formula	symmetry	functional	result
YRhSi	P21/c	DFT-r2SCAN	energy above hull (E_hull) 17 meV atom⁻¹; atomisation energy per atom 5.84 eV per atom; electronic DOS g(EF) 0.39 per eV per atom; band value of the electronic specific heat coefficient 2.76 mJ/(mol K²); D_calc 6.57 g/cm3
Th5Pa3N8	R-3m	DFT-r2SCAN	energy above hull (E_hull) 3 meV atom⁻¹; atomisation energy per atom 7.20 eV per atom; electronic DOS g(EF) 0.48 per eV per atom; band value of the electronic specific heat coefficient 18.1 mJ/(mol K²); D_calc 12.44 g/cm3; SOC-corrected formation energy -1.756 eV per atom
NaAuSn	Pnma	DFT-r2SCAN	energy above hull (E_hull) 0.0 meV atom⁻¹; atomisation energy per atom 2.97 eV per atom; electronic DOS g(EF) 0.23 per eV per atom; band value of the electronic specific heat coefficient 1.62 mJ/(mol K²); D_calc 8.03 g/cm3; SOC-corrected formation energy -0.393 eV per atom
LaScPt2Sn2	P-3m1	DFT-r2SCAN	energy above hull (E_hull) 20 meV atom⁻¹; atomisation energy per atom 5.42 eV per atom; electronic DOS g(EF) 0.31 per eV per atom; band value of the electronic specific heat coefficient 4.44 mJ/(mol K²); D_calc 10 g/cm3; SOC-corrected formation energy -1.098 eV per atom
Fe2RhPd9	P4/mmm	DFT-r2SCAN	energy above hull (E_hull) 51 meV atom⁻¹; atomisation energy per atom 4.38 eV per atom; electronic DOS g(EF) 0.80 per eV per atom; band value of the electronic specific heat coefficient 22.6 mJ/(mol K²); D_calc 11.18 g/cm3
CaRhIrGe2	I-4m2	DFT-r2SCAN	energy above hull (E_hull) 0.0 meV atom⁻¹; atomisation energy per atom 5.29 eV per atom; electronic DOS g(EF) 0.25 per eV per atom; band value of the electronic specific heat coefficient 3.00 mJ/(mol K²); D_calc 8.91 g/cm3; SOC-corrected formation energy -0.797 eV per atom
Ca4MgAl3	Pbcm	DFT-r2SCAN	energy above hull (E_hull) 2 meV atom⁻¹; atomisation energy per atom 2.85 eV per atom; electronic DOS g(EF) 0.36 per eV per atom; band value of the electronic specific heat coefficient 6.80 mJ/(mol K²); D_calc 2.02 g/cm3
TiNi3Al2	P4/mmm	DFT-r2SCAN	energy above hull (E_hull) 71 meV atom⁻¹; atomisation energy per atom 4.88 eV per atom; electronic DOS g(EF) 0.62 per eV per atom; band value of the electronic specific heat coefficient 8.82 mJ/(mol K²); D_calc 6.27 g/cm3
Zr6MoPd	I4/mmm	DFT-r2SCAN	energy above hull (E_hull) 67 meV atom⁻¹; atomisation energy per atom 5.63 eV per atom; electronic DOS g(EF) 1.12 per eV per atom; band value of the electronic specific heat coefficient 21.20 mJ/(mol K²); D_calc 7.49 g/cm3
Y2CuSb	Amm2	DFT-r2SCAN	energy above hull (E_hull) 53 meV atom⁻¹; atomisation energy per atom 4.44 eV per atom; electronic DOS g(EF) 0.47 per eV per atom; band value of the electronic specific heat coefficient 4.44 mJ/(mol K²); D_calc 6.13 g/cm3; SOC-corrected formation energy -0.767 eV per atom
Ta3W4Mo	P4/mmm	DFT-r2SCAN	energy above hull (E_hull) 38 meV atom⁻¹; atomisation energy per atom 7.77 eV per atom; electronic DOS g(EF) 0.46 per eV per atom; band value of the electronic specific heat coefficient 8.72 mJ/(mol K²); D_calc 17.26 g/cm3; SOC-corrected formation energy -0.099 eV per atom
BaRhAl4Si2	P4/mmm	DFT-r2SCAN	energy above hull (E_hull) 2 meV atom⁻¹; atomisation energy per atom 4.46 eV per atom; electronic DOS g(EF) 0.24 per eV per atom; band value of the electronic specific heat coefficient 4.48 mJ/(mol K²); D_calc 4.40 g/cm3
ordered Cs1.5Na0.5USe3	C2/m	r2SCAN+rVV10	energy above hull (E_hull) 0.0 meV atom⁻¹; atomisation energy per atom 4.23 eV per atom; electronic DOS g(EF) 0.18 per eV per atom; band value of the electronic specific heat coefficient 2.52 mJ/(mol K²); D_calc 5.76 g/cm3; SOC-corrected formation energy -1.603 eV per atom
Cs3Co2Br8	R-3m	r2SCAN+U+rVV10	energy above hull (E_hull) 66 meV atom⁻¹; electronic DOS g(EF) 0.62 per eV per atom; band value of the electronic specific heat coefficient 19.0 mJ/(mol K²); D_calc 4.12 g/cm3
Ti12RhGa3	P4/mmm	DFT-r2SCAN	energy above hull (E_hull) 65 meV atom⁻¹; atomisation energy per atom 4.70 eV per atom; electronic DOS g(EF) 0.94 per eV per atom; band value of the electronic specific heat coefficient 35.5 mJ/(mol K²); D_calc 5.71 g/cm3
Sn5AsTe4	I4/mmm	r2SCAN+rVV10	energy above hull (E_hull) 45 meV atom⁻¹; atomisation energy per atom 3.24 eV per atom; electronic DOS g(EF) 0.37 per eV per atom; band value of the electronic specific heat coefficient 8.8 mJ/(mol K²); D_calc 6.54 g/cm3; SOC-corrected formation energy -0.190 eV per atom